| formula | symmetry | theory | volume [Å³ per atom] |
|---|---|---|---|
| Zr3Al3C5 | P63/mmc | r2SCAN | 12.2 |
| La2Pt3SnGe4 | P-4m2 | r2SCAN | 20.4 |
| Sr6SnPbNF | F-43m | HSE06 | 28.8 |
| hexagonal CInTaTi | No. 186 | TM | 15.0 |